DFT results

AgCu2Ge (space group Pm, no. 6) by r2SCAN → cell volume (8 atoms) 113.8 Å³
In3GaP4 (space group Pm, no. 6) by PBEsol → unit cell volume 191.8 Å³, number of formula units Z 1